When ZnBe₃Te₄ (No. 215) is calculated with HSE06 hybrid DFT, the total spin moment is 0.00 μB/formula unit.
We ran r²SCANh on Lu₈Bi₇VO₃₂ (No. 5) and found that its magnetic moment per formula unit is 0.00 μB.